Computed values

Crystal; Space group; Method; Remark; Result
hexagonal HfFe₆Ge₄Si₂; P6/mmm; GGA-PBEsol; doubtful; "volume of the conventional unit cell 165.0 Å³; number of atoms in the cell 13"
monoclinic BaBiO₃; C2/m; GGA-PBE; -; "volume of the conventional unit cell 341.4 Å³; number of formula units Z 4"
orthorhombic ScZnIn₂; Cmcm; r2SCAN meta-GGA; -; volume of the conventional unit cell (Z = 4) 327.0 Å³
tetragonal PrNi₂AsP; P4/nmm; GGA-PBE; -; "volume of the conventional unit cell 161.1 Å³; number of atoms in the cell 10"
In3Ga2Al2Sb7; R3m; r2SCAN meta-GGA; -; volume of the conventional unit cell (hexagonal axes, 42 atoms) 1332 Å³
Mg2Sc2Ni; Fmmm; MACE-MPA-0 (machine-learned potential); -; "volume of the conventional unit cell (20 atoms) 408.8 Å³; volume per atom 20.44 Å³"
Tl4CeY3Se8; R-3m; r2SCAN+rVV10; -; "volume of the conventional unit cell (hexagonal axes) 1400 Å³; number of atoms in the cell 48"
Cd2In3GaO8; R-3m; r2SCAN+D4; -; "volume of the conventional unit cell (hexagonal axes) 552.1 Å³; number of formula units Z 3"
hexagonal Zr₃NiGa₂Al₃; P6̄2m; SevenNet-l3i5 (machine-learned potential); -; volume of the conventional unit cell (9 atoms) 154.9 Å³
trigonal In₂B₄NSb₅; P3m1; DFT-LDA; -; "volume of the conventional unit cell 233.2 Å³; number of formula units Z 1"
trigonal ScCu₂GaO₄; P312; GGA-PBEsol; -; volume of the conventional unit cell (24 atoms) 281.1 Å³
tetragonal Ba₅Au₄Zn; P4/mmm; r2SCAN meta-GGA; -; "volume of the conventional unit cell (Z = 1) 321.1 Å³; volume per atom 32.11 Å³"
hexagonal Mg₃Zr; P6̄m2; HSE06 hybrid DFT; -; volume of the conventional unit cell (Z = 1) 89.67 Å³
monoclinic ordered CsIn₀.₅Ga₀.₅Se₂; C2; optB88-vdW; -; "volume of the conventional unit cell 567.8 Å³; number of atoms in the cell 16; volume per atom 35.49 Å³"
tetragonal Cs₂AlH₅; P4/mmm; HSE06 hybrid DFT; -; "volume of the conventional unit cell (Z = 1) 158.4 Å³; volume per atom 19.80 Å³"
CsYI4; C2/c; r2SCAN+rVV10; -; "volume of the conventional unit cell (24 atoms) 1369 Å³; volume per atom 57.04 Å³"
orthorhombic AgGe₂P₃; Imm2; GGA-PBEsol; -; volume of the conventional unit cell (12 atoms) 247.9 Å³
CoNiAl12; P-1; GGA-PBEsol; -; "volume of the conventional unit cell 212.8 Å³; number of atoms in the cell 14"
monoclinic NiIr₂Se₄; C2/m; r2SCAN meta-GGA; -; "volume of the conventional unit cell 255.6 Å³; number of atoms in the cell 14"
trigonal CoAg₂Al; P3m1; GGA-PBEsol; -; "volume of the conventional unit cell 58.28 Å³; number of formula units Z 1; volume per atom 14.57 Å³"
tetragonal BeAl₂SnAs₄; I4̄; r2SCAN+rVV10; -; "volume of the conventional unit cell (Z = 2) 358.6 Å³; volume per atom 22.41 Å³"
tetragonal PdNiSi; P4/nmm; rMS-RPBEl; -; "volume of the conventional unit cell 75.19 Å³; number of formula units Z 2; volume per atom 12.53 Å³"
rhombohedral TiTaC₂; R3̄m; r2SCAN meta-GGA; -; volume of the conventional unit cell (hexagonal axes, Z = 3) 127.7 Å³
monoclinic Cd₃SnPb₂As₃Sb₃; Cm; SG4; -; "volume of the conventional unit cell 759.1 Å³; number of formula units Z 2; volume per atom 31.63 Å³"